Al6TiTa (space group Cmmm) by DFT (LDA) => unit cell volume 243.4 Å³, number of formula units Z 2, volume per atom 15.21 Å³
AlSrCsI6 (space group P312) by DFT (r2SCAN) => volume of the unit cell (9 atoms) 459.9 Å³
Zr2TiSSe5 (space group P3m1) by rev-vdW-DF2 => cell volume (Z = 1) 211.3 Å³
Al4Y3C5 (space group P3m1) by DFT (r2SCAN) => volume of the unit cell (12 atoms) 172.3 Å³
InAgCuHo (space group F-43m) by DFT (r2SCAN) => cell volume V (16 atoms) 307.8 Å³
chalcopyrite copper aluminium ditelluride by hybrid DFT (HSE06) => volume of the unit cell (16 atoms) 442.5 Å³
TaTl2RbO4 (space group Cm) by DFT (r2SCAN) => unit cell volume 353.9 Å³, number of atoms in the cell 16
Hf2SrBaO6 (space group Amm2) by DFT-PBE (remark: doubtful) => cell volume 289.1 Å³, number of formula units Z 2, volume per atom 14.46 Å³
Ru3Re (space group P6_3/mmc) by DFT (r2SCAN) => cell volume (8 atoms) 110.0 Å³
TaZrCo4Si4 (space group Cmmm) by PET-OMat-S (machine-learned potential) => unit cell volume 263.0 Å³, number of atoms in the cell 20
CuCd2GaSe4 (space group I-42m) by r2SCAN+rVV10 => unit cell volume 397.0 Å³, number of formula units Z 2
C3H9ClSi (space group P2_1/m) by PET-MAD-S 1.6+D3(BJ) (machine-learned potential) => unit cell volume (Z = 2) 300.7 Å³